Au4GeBi2(010) (P21/m), 9.2 Å slab
functional: DFT (PBEsol)
WF: 4.66 eV

Sc4Pt3Ge (R-3m)
functional: DFT (r2SCAN)
electronic density of states at the Fermi level N(EF): 0.59 per eV per atom

junction between AlxGa1−xN (x = 0.75) and AlN on a (0001) AlN substrate
functional: HSE06 with spin–orbit coupling
conduction band step from Al0.75Ga0.25N to AlN: 0.460 eV
theoretical bandgap of Al0.75Ga0.25N: 5.04 eV
theoretical bandgap of AlN: 5.64 eV

ZnAl2 (P-3m1)
functional: DFT (r2SCAN)
formation enthalpy: 0.03 eV/atom